DFT results

Task: estimate the r2SCAN+U result for CaCr2O2(PO4)2 [Fddd].
Answer: saturation magnetic polarisation Js 0.29 T and degree of spin polarisation at the Fermi energy 100 %

Q: What does r²SCAN give for BrNbSe [R3m]?
A: The saturation magnetic polarisation Js is 0.080 T.